First-principles data

BaCa4Pd (P21/m) was studied in DFT-r2SCAN, where its mean Bader atomic volume of barium equals 48.4 Å^3, its mean Bader atomic volume of calcium equals 35.3 Å^3 and its mean Bader atomic volume of palladium equals 62.1 Å^3.
Within DFT-r2SCAN, monoclinic As4Cr3Rh (P2/m) is found to have a mean Bader atomic volume of chromium of 11.0 Å^3, a mean Bader atomic volume of rhodium of 16.1 Å^3 and a mean Bader atomic volume of arsenic of 20.9 Å^3.
Within DFT-r2SCAN, hexagonal KNa2 (P6_3/mmc) is found to have a mean Bader atomic volume of potassium of 35.1 Å^3 and a mean Bader atomic volume of sodium of 46.4 Å^3.
Within r2SCAN+U, monoclinic Cs3CuF9Pb2 (C2/m) is found to have a mean Bader atomic volume of cesium of 34.1 Å^3, a mean Bader atomic volume of lead of 20.6 Å^3, a mean Bader atomic volume of copper of 9.4 Å^3 and a mean Bader atomic volume of fluorine of 15.7 Å^3.